DFT results

r²SCAN gives a (100) film of CuZn2Al (about 9 Å thick (on the ordered crystal's own axes), with Ga for the outermost Al) a vacuum work function of 4.52 eV. r²SCAN gives AgPt2Ti2 (space group P4/mbm, #127) a first-neighbor distance r(Ti–Pt) of 2.61 Å and a shortest Ag–Ag bond length of 2.85 Å. r²SCAN+rVV10 shifted to the HSE06 gap gives As2K4Ni (space group R-3m, #166) a calculated absorption onset energy minus bandgap of 0.11 eV, a direct-transition absorption onset at α = 10 × 10⁴ cm⁻¹ of 2.06 eV and a limiting efficiency of a 0.5-micrometre-thick solar cell based on the direct absorption spectrum of 25.4 %. r²SCAN gives HfZr5In2 (space group Pbam) a real relative permittivity (n² − k²) at 633 nm of -3.0 and an imaginary part of the dielectric function at 633 nm of 22. r²SCAN gives half-Heusler NiSbTb a 11 component of the elastic stiffness tensor in Voigt notation of 209 GPa, a 12 component of the elastic stiffness tensor in Voigt notation of 44.6 GPa and a 44 component of the elastic stiffness tensor in Voigt notation of 50.6 GPa. r²SCAN gives HfO2 (space group Fm-3m, #225) (keeping the AmO2 lattice) a calculated lowest direct band-gap energy E_dir of 3.763 eV. Measurements on unstrained HfO2 (phase not stated) find a smallest direct gap of 5.9 eV. r²SCAN predicts that CoRhTaZn (space group F-43m, #216) has an elastic shear modulus of 82.4 GPa, a Young's modulus (Y) of 219 GPa, a ν of 0.33, a calculated density of 12.2 g/cm3, a bulk modulus B of 214 GPa and a universal anisotropic index of 1.0. r²SCAN+rVV10 gives Cl2I2ORb6 (space group C2/m, #12) a hull distance of 56 meV/atom, a cohesive energy Ec of 2.94 eV per atom, a calculated density of 3.14 g/cm3 and an energy of formation including the spin-orbit interaction of -1.721 eV per atom. r²SCAN predicts that B3H2Na3O7 (space group Pnma, #62) has a 44 component of the elastic stiffness tensor in Voigt notation of 8.0 GPa, a 55 component of the elastic stiffness tensor in Voigt notation of 38.1 GPa and a 66 component of the elastic stiffness tensor in Voigt notation of 23.8 GPa. r²SCAN predicts that O6PdScSr2 (space group P2_1/c, #14) has a one-dimensional rms displacement of Sr atoms at 0 K of 0.042 Å, a one-dimensional rms displacement of Pd atoms at 0 K of 0.029 Å, a one-dimensional rms displacement of Sc atoms at 0 K of 0.040 Å and a one-dimensional rms displacement of O atoms at 0 K of 0.060 Å. r²SCAN+rVV10 predicts that BaCd2Sb2 (space group P-3m1, #164) has a basal-plane hole effective mass of 0.24 m_0 and a mh* (∥ c) of 0.46 m_0. BEEF-vdW gives Al5CuPt2 (space group Pm, #6) a calculated E_gap of 0.00 eV. r²SCAN predicts that Cu2MgPd3 (space group P-3m1, #164) has a 11 component of the elastic stiffness tensor in Voigt notation of 249 GPa, a 12 component of the elastic stiffness tensor in Voigt notation of 110 GPa, a 13 component of the elastic stiffness tensor in Voigt notation of 86.3 GPa, a 33 component of the elastic stiffness tensor in Voigt notation of 268 GPa, a 44 component of the elastic stiffness tensor in Voigt notation of 45.6 GPa and a 14 component of the elastic stiffness tensor in Voigt notation of -31.4 GPa. r²SCAN gives Ag3Cu2(11-20) surface (space group R-3m, #166) (11.1 Å slab) a specific surface energy of 1.09 J/m2. HSEsol gives Al2Co3Ge (space group P4/mmm, #123) a bulk modulus B of 180 GPa. HSE06 gives amorphous Si95Y5 oxynitride with 24% N (remark: a learned potential made the glass) a calculated Eg including tail states of 4.841 eV. r²SCAN+rVV10 with HSE06 band edges gives the P6/mmm TiB2 (10-12)/Pmn2_1 Cu2MgSiS4 (010) interface (remark: this method failed a lab check: a barrier's change between two metals on one substrate) a Schottky barrier height for electrons of 1.21 eV and a Schottky barrier height for holes of 1.89 eV. r²SCAN + SOC predicts that mobile electrons in BrMoTe4 (space group P-1, #2) (remark: The undoped crystal's own electrons and holes change the coefficient by 10 μV/K or more up to 10¹⁸ per cm³ at 900 K, and the second set's often at heavier doping and lower temperature too. Those values hang on the gap, and on giving electrons and holes the same relaxation time. r2SCAN usually makes a gap too narrow. HSE06 gives these bands a gap of 1.29 eV) has a 900 K Seebeck coefficient when doped to 1e+18 carriers per cubic centimeter of -471 uV/K, a 900 K Seebeck coefficient when doped to 1e+19 carriers per cubic centimeter of -482 uV/K, a 900 K Seebeck coefficient when doped to 1e+20 carriers per cubic centimeter of -292 uV/K and a 900 K Seebeck coefficient when doped to 1e+21 carriers per cubic centimeter of -106 uV/K. r²SCAN+rVV10 gives CuAuGa2Te4 (space group I-4) a 16 component of the elastic stiffness tensor in Voigt notation of 0.2 GPa. r²SCAN predicts that Cu2SnSr2 (space group Immm, #71) has a Sr-4d N(EF) per eV per Sr atom of 0.33, a Cu-3d N(EF) per eV per Cu atom of 0.051, a Sn-5s N(EF) per eV per Sn atom of 0.014 and a Sn-5p N(EF) per eV per Sn atom of 0.22. r²SCAN gives CaZnIn (space group P63/mmc) a first-neighbor distance r(Zn–In) of 2.72 Å and a first-neighbor distance r(Ca–Zn) of 3.29 Å. r²SCAN predicts that Co2Fe6Hf2Sn3Ti3 (space group R-3m, #166) has a calculated E_gap of 0.00 eV. HSE06 predicts that CuFeIr6 (space group P4/mmm, #123) (keeping the FePt6Cu lattice) has an electronic density of states near the Fermi level (within about 0.2 eV) of 0.672 states/eV per atom, a spin polarisation in the vicinity of the Fermi level of -32.17 % and a maximum atom-resolved spin moment of 3.692 μ_B. HSE06 predicts that a complex of sodium replacing magnesium and an oxygen vacancy (Na_Mg–V_O) in MgO has an E_bind for (Na_Mg-V_O)⁺ from Na_Mg⁻ + V_O²⁺ (isolated defects minus complex) of 1.31 eV, an E_bind for (Na_Mg-V_O)⁰ from Na_Mg⁻ + V_O⁺ (isolated defects minus complex) of 0.73 eV and an E_bind for (Na_Mg-V_O)⁻ from Na_Mg⁻ + V_O⁰ (isolated defects minus complex) of 0.07 eV.